Formula, Symmetry, Theory, Result
Nb2LaKO6, P4/mmm, SevenNet-l3i5 (machine-learned potential), cell volume V (Z = 1) 136.3 Å³
AcRa2Li2N3, P3m1, rev-vdW-DF2, cell volume V 173.3 Å³; number of formula units Z 1
CuZn7, R-3m, r2SCAN, cell volume V (hexagonal axes) 329.9 Å³; number of atoms in the cell 24
Mg4CaO5, I4/m, r2SCAN, cell volume V (20 atoms) 205.6 Å³; volume per atom 10.28 Å³
CsKCoH3, Cmcm, r2SCAN, cell volume V 491.5 Å³; number of atoms in the cell 24
Sn2Pu, P6/mmm, PET-OMat-S (machine-learned potential), cell volume V (Z = 1) 78.64 Å³; volume per atom 26.21 Å³
rutile PtO2, -, r2SCAN, cell volume V (6 atoms) 65.34 Å³
CuNaKAs, Ama2, B1WC, cell volume V 387.6 Å³; number of atoms in the cell 16
ordered Cs0.5Rb0.5BrF, I4mm, HSE06, cell volume V (12 atoms) 358.3 Å³; volume per atom 29.86 Å³
Cu3YO3, Im-3, r²SCANh, cell volume V (56 atoms) 735.8 Å³
WO2I2, Imm2, r²SCAN+D4, cell volume V (Z = 2) 247.9 Å³
BaRbH3, P4/nmm, r2SCAN, cell volume V 436.4 Å³; number of formula units Z 4; volume per atom 21.82 Å³
CsN3, P4/mmm, LDA, cell volume V (4 atoms) 81.12 Å³
InPt6Ni, P4/mmm, MACE-MPA-0 (machine-learned potential), cell volume V (Z = 1) 124.8 Å³
Ba4EuHf4S13, I4/mmm, PBE+U, cell volume V 1132 Å³; number of atoms in the cell 44
Zn10Cu2Ca, Fmmm, r2SCAN, cell volume V 772.2 Å³; number of atoms in the cell 52
Ru2NbAl, Fm-3m, PBE, cell volume V (Z = 4) 236.6 Å³
Al3BiO6, R3, SevenNet-0 (machine-learned potential), "cell volume V (hexagonal axes, 30 atoms) 305.1 Å³"
ordered In0.75Ga0.25Te, I422, PET-MAD-S 1.6 (machine-learned potential), cell volume V 514.7 Å³; number of atoms in the cell 16; volume per atom 32.17 Å³
RuMoGe, P-6m2, r2SCAN, cell volume V (3 atoms) 43.59 Å³
ordered Mg0.25Hg0.5Zn0.25Se, I-4, r²SCAN+rVV10, cell volume V (16 atoms) 422.6 Å³
Bi2Cs3Br9, Cm, r²SCAN+rVV10, cell volume V (28 atoms) 1054 Å³
PtNi7Co4H, P4/mmm, r2SCAN, cell volume V 134.7 Å³; number of atoms in the cell 13
LuNa3Br6, P-31c, r²SCAN+rVV10, cell volume V (Z = 2) 597.0 Å³